Computed values

Compound & Functional & Remark & Result & measured \\
\hline
rhombohedral Al2O3(0001) grown on GaAs(111)B & r2SCAN+rVV10 with HSE06 band edges & - & barrier height for holes going from Al2O3 to GaAs -2.91 eV; barrier height for electrons going from GaAs to Al2O3 3.99 eV & the interface of GaAs with Al2O3: valence band offset 3.67 eV (GaAs's edge is the higher, film, HR-XPS core-level), conduction band offset 2.09 eV (Al2O3's edge is the higher, (100) face, ALD film on S-passivated n-GaAs, XPS and energy loss) \\
I-42d CdSnAs2(100) on I-42d CdSnP2(100), fit 2 & hybrid DFT (HSE06) & not checked against measurements & barrier height for holes going from CdSnAs2 to CdSnP2 0.41 eV; barrier height for electrons going from CdSnP2 to CdSnAs2 -0.61 eV & - \\